Simulation summary

MgTa2C in P-3m1 | r²SCAN | enthalpy of formation -0.43 eV atom⁻¹
Ti2FeNiIr2In2 in P-4m2 | r²SCAN | average QTAIM atomic volume of Ti 9.7 Å3 | average QTAIM atomic volume of Fe 13.5 Å3 | average QTAIM atomic volume of Ni 13.8 Å3 | average QTAIM atomic volume of Ir 22.1 Å3 | average QTAIM atomic volume of In 15.1 Å3
Fe(110) on AlN(10−10) (wurtzite structure) | r²SCAN+rVV10 | film–substrate separation 1.95 Å
Mg3MoN4 in Pmn21, interstitial N | r²SCAN with HSE06 band edges (remark: further charges may be stable) | ZPL position for electron capture by a center of charge +1 2.80 eV | relaxation energy E_rel (electron capture, initial charge +1) 0.76 eV | mean energy of the phonons coupled to electron capture by a center of charge +1 121 meV | lower-bound Huang-Rhys factor for capture of an electron by the defect with charge +1 6.3 | configuration-coordinate crossing-point barrier for electron capture by the +1 charge state 1.37 eV | PL peak position for radiative electron capture by the +1 charge state 2.04 eV
amorphous aluminum-oxygen (40 at.% Al and 60 at.% O), Ti interstitial (Ti_i), site-averaged, E_F at the VBM, referenced to ω-Ti | r²SCAN (remark: the same calculation in HSE06 failed its lab check; a learned potential made the glass) | formation energy for q = +3 -5.76 eV | formation energy for q = +2 -3.58 eV | formation energy for q = +1 -0.43 eV | formation energy for q = 0 3.34 eV
Li2Ba5Sr4 in Pbam | r²SCAN+rVV10 | largest site-resolved magnetic moment 0.19 μ_B | magnitude of the spin polarisation of the Fermi-level density of states 0.00 %
Li2CdIn in F-43m, on the lattice of Li2IrIn | r²SCAN | N(E) within ~0.2 eV of E_F 0.206 states/eV per atom | mean Fermi velocity ⟨v_F⟩ 12.51 10⁵ m/s | intraband plasma frequency ω_p (isotropic average) 7.517 eV | ρ × λ (directional average) 11.16 10⁻¹⁶ Ω m²
iron vanadate in P-1 | r²SCAN+U+rVV10 | largest local spin moment inside an integration sphere 3.95 μ_B
Nb6W5Ni in Immm | HSE06 | enthalpy of formation 0.00 eV atom⁻¹
Lu3C2 in P-3m1, using the Y3C2 cell parameters | r²SCAN (remark: doubtful) | phonon-limited in-plane resistivity ρ_ab at 300 K 32.33 micro-ohm cm | c-axis ρ_e-ph at 300 K 1790 micro-ohm cm | λ_e-ph 0.188 | electron mean free path (EMFP) at 300 K 9.513 nm
Hf2ON2 in I4/mmm, native O interstitial (O_i) | r²SCAN with HSE06 band edges (remark: further charges may be stable) | zero-phonon energy for hole capture at a centre of charge -2 1.56 eV | lattice relaxation energy for hole capture by the -2 charge state 0.95 eV | avg. phonon energy (h⁺ capture at q = -2) 20 meV | lower bound on the Huang–Rhys factor S for hole capture in charge state -2 48.4 | classical energy barrier for hole capture by multiphonon emission at charge -2 0.10 eV | free-to-bound emission peak (radiative hole capture, initial q = -2) 0.61 eV
WS2/GaS bilayer | r²SCAN+rVV10 | interfacial binding energy (E_b) 15.15 meV Å⁻² | interfacial distance 3.47 Å | interface dipole 0.037 eV
Li3Zn2SbO6 in C2/m, Zn on Sb's site, in the growth that favours it most | r²SCAN with HSE06 band edges (remark: further charges may be stable) | defect formation energy with E_F halfway between the VBM and CBM 1.94 eV
layered perovskite strontium pyroniobate in Cmc2_1, n-type carriers | r²SCAN with spin–orbit coupling | absolute Seebeck coefficient S(T = 600 K) at doping level N = 1e+18 cm⁻³ -643 μV K⁻¹ | absolute Seebeck coefficient S(T = 600 K) at doping level N = 1e+19 cm⁻³ -445 μV K⁻¹ | absolute Seebeck coefficient S(T = 600 K) at doping level N = 1e+20 cm⁻³ -254 μV K⁻¹ | absolute Seebeck coefficient S(T = 600 K) at doping level N = 1e+21 cm⁻³ -110 μV K⁻¹
Ca2NiTeO6 in P2_1/c | r²SCAN+U | enthalpy of formation -2.24 eV atom⁻¹
diindium pentatelluride in C2/m, 2D sheet, 3 monolayers | rVV10 | energy of cleavage 0.42 J/m^2
LiLaGe2 in Pnma | HSE06 with spin–orbit coupling | ratio of electrical conductivity to relaxation time at 300 K without doping 89 ×10¹⁸ per Ω m s | ratio of electrical conductivity to relaxation time at 600 K without doping 90 ×10¹⁸ per Ω m s | ratio of electrical conductivity to relaxation time at 900 K without doping 92 ×10¹⁸ per Ω m s
C11H8Fe2O7S2 in P-1 | r²SCAN+rVV10 | enthalpy of formation -0.42 eV atom⁻¹
LaPtSbO6 in P312, for T = 300 K | r²SCAN | frequency at which the normalised accumulated lattice thermal conductivity for 100 nm crystallites reaches 50% 77 cm^-1 | frequency at which the normalised accumulated lattice thermal conductivity for 100 nm crystallites reaches 90% 207 cm^-1
AgCl (110)/AlN (11-20) | r²SCAN+rVV10 with HSE06 band edges | band offset VBM(AgCl) − VBM(AlN) -0.0854 eV | band offset CBM(AgCl) − CBM(AlN) -3.37 eV
BaMg2Ga2N4 in Cm | r²SCAN | maximum polar-mode LO frequency ω_LO 696 cm^-1
C7H4CuNS2 in I-4 | r²SCAN+rVV10 | m_e* (DOS) 7.3 mₑ | effective conduction band density of states (300 K) 4.9e+20 per cm³ | spacing of the two lowest CBs 0.01 eV | DOS effective mass m*_DOS (holes) 14 mₑ | effective valence band density of states (300 K) 1.3e+21 per cm³ | energy offset between the first and second valence bands 0.28 eV
silver aluminate in Pna2_1 | r²SCAN | elastic stiffness constant C44 37.4 GPa | elastic stiffness constant C55 24.5 GPa | elastic stiffness constant C66 31.0 GPa
Ag14Sn2Se9 in P-1 | r²SCAN | energy above the convex hull 86 meV/atom | E_coh 2.89 eV atom⁻¹ | density ρ 6.98 g/cm3 | heat of formation with spin-orbit effects included -0.110 eV atom⁻¹